Calculated properties

We ran r2SCAN+rVV10 on orthorhombic SrIn₂Bi₂ in Cmcm and found that its reflectance (450 nm) is 67 %, its reflectance (550 nm) is 65 %, its reflectance (633 nm) is 61 % and its reflectance (650 nm) is 60 %.
When Au3GaO4 in Cmmm is calculated with DFT (r2SCAN), the bulk modulus is 157 GPa.
When orthorhombic C₈H₉IO₂ in Cmc2₁ is calculated with r2SCAN+rVV10 shifted to the HSE06 gap, the refractive index at long wavelengths is 1.78, the electronic permittivity is 3.16, the refractive index at 589 nm is 1.82, the birefringence at long wavelengths is 0.090, the birefringence at 589 nm is 0.102 and the Abbe number is 24.
We ran r2SCAN+rVV10 on monoclinic Rb₂Li₂PaSe₄ in C2/m and found that its field gradient Vzz (Rb) is -2.00 ×10²¹ V/m², its field gradient's asymmetry (Rb) is 0.04, its quadrupole coupling size (Rb) is 6.46 MHz, its highest NQR line (Rb) is 3.23 MHz, its field gradient Vzz (Li) is -0.042 ×10²¹ V/m² and its field gradient's asymmetry (Li) is 0.63.
When tetragonal SrIrIn₅(100) surface in P4/mmm (terminated by 3 In over SrIrIn₂) is calculated with DFT (r2SCAN), the work function is 4.27 eV.
When monoclinic Pb₅SnSeS₅ in Pm is calculated with hybrid DFT (HSE06), the density is 7.185 g/cm³, the mean distance to the nearest neighbour is 2.869 Å, the lattice constant a is 7.354 Å, the lattice constant b is 4.223 Å, the lattice constant c is 10.38 Å and the β of the conventional cell is 90.33 °.
When monoclinic BiFeO₃ in C2/c is calculated with hybrid DFT (HSE06), the theoretical band gap is 3.36 eV.
When a 2D sheet of monoclinic ordered Sn₀.₅Ge₀.₅In₂Te₄ in C2/m (1L nanosheet) is calculated with rVV10, the cleavage energy is 0.42 J/m2.
We ran DFT (r2SCAN) on orthorhombic Mn₄RhPd₃ in Pmmm (remark: metallic, and in good metals electrons carry most of the heat) and found that its bulk over shear modulus is 2.06, its longitudinal sound speed is 5.13 km/s, its transverse sound speed is 2.78 km/s, its mean sound speed is 3.11 km/s, its Debye temperature is 379 K and its minimum lattice thermal conductivity is 1.0 W/(m K).
When a Ge interstitial in orthorhombic Sr₂GeO₄ in Pna2₁ (in the growth limit that most favours this defect) is calculated with r2SCAN with HSE06 band edges (remark: further charges may be stable), the formation energy with Fermi level in mid gap is 3.09 eV.
When hole carriers in hexagonal CaMgGe in P-62m is calculated with r2SCAN + SOC (remark: The undoped crystal's own electrons and holes change the coefficient by 10 μV/K or more up to 10¹⁸ per cm³ at 300 K, up to 10¹⁹ at 600 K and up to 10²⁰ at 900 K, and the second set's often at heavier doping and lower temperature too. Those values, of which some even have their sign reversed, hang on the gap, and on giving electrons and holes the same relaxation time. r2SCAN usually makes a gap too narrow. HSE06 gives these bands a gap of 0.24 eV), the highest power factor over relaxation time (300 K) is 4.3 ×10¹⁰ W/(m K² s), the highest power factor over relaxation time (600 K) is 17 ×10¹⁰ W/(m K² s) and the highest power factor over relaxation time (900 K) is 36 ×10¹⁰ W/(m K² s).
We ran Boltzmann equation in r2SCAN on rhombohedral ordered Mg₀.₈Hg₀.₂S in R3m and found that its ratio of the best direction's lattice thermal conductivity to the worst's at 300 K by the Boltzmann equation in r2SCAN is 7.62, its lattice thermal conductivity in its worst direction at 300 K by the Boltzmann equation in r2SCAN is 1.19 W/(m K), its mean width of the phonons, as a share of their frequency, in r2SCAN at 300 K is 2.8 % and its mean lattice thermal conductivity at 300 K by the Boltzmann equation in r2SCAN is 6.44 W/(m K).
When monoclinic CaPbBr₄ in C2/m is calculated with r2SCAN shifted to the HSE06 gap + SOC, the refractive index at long wavelengths is 2.03, the electronic permittivity is 4.13, the refractive index at 589 nm is 2.13, the birefringence at long wavelengths is 0.098, the birefringence at 589 nm is 0.113 and the Abbe number is 14.
Experiment gives unstrained Ga2O3 (β, monoclinic, C2/m) a smallest direct gap of 4.76 eV. When monoclinic Ga₂O₃ ((010) in-plane biaxial strain of -1.5%) is calculated with hybrid DFT (HSE06), the theoretical smallest direct gap is 4.251 eV.
When Ba2Mg5In3 in P-4m2 is calculated with DFT (r2SCAN), the theoretical band gap is 0.00 eV.
We ran DFT (r2SCAN) on triclinic La₃NiSiS₇ in P1 and found that its bulk modulus is 66 GPa.